According to LAK, SiZr (space group Cmmm, no. 65) has a unit-cell volume of 74.99 Å³ and a number of formula units Z of 2. At the r²SCAN level, ZrNiGe (space group Pnma) shows a unit-cell volume of 186.5 Å³ and a number of atoms in the cell of 12. According to rev-vdW-DF2, Sn2P2S6 (space group Pc) has a unit-cell volume (Z = 2) of 458.8 Å³ and a volume per atom of 22.94 Å³. At the PBEsol level, As3Cd4P5 (space group P1, no. 1) shows a unit-cell volume of 291.8 Å³ and a number of formula units Z of 1. At the r2SCAN+U level, La16Ni7VO24F16 (space group P1) shows a unit-cell volume (Z = 1) of 865.3 Å³. According to PBE+D3(BJ), MoSSe (space group P-6m2, no. 187) has a unit-cell volume (12 atoms) of 221.9 Å³. At the PBEsol level, AgRuSi2Yb (space group F222, no. 22) shows a unit-cell volume (20 atoms) of 334.0 Å³ and a volume per atom of 16.70 Å³. According to r²SCAN, Co3Zn22 (space group C2/m) has a unit-cell volume (Z = 2) of 680.5 Å³.